N2 Ti1 V1 (R-3m); DFT-r2SCAN; unit cell volume (hexagonal axes) 111.4 Å³; number of atoms in the cell 12
Al2 B1 Ga1 N4 (Pm); PET-OMAD-S (machine-learned potential); cell volume V 75.86 Å³; number of atoms in the cell 8
Co1 Ga1 La2 O6 (R-3); r²SCAN+rVV10; unit cell volume (hexagonal axes) 337.2 Å³; number of atoms in the cell 30
C1 Sn3 (R-3m); BEEF-vdW; unit cell volume (hexagonal axes, Z = 6) 592.3 Å³; volume per atom 24.68 Å³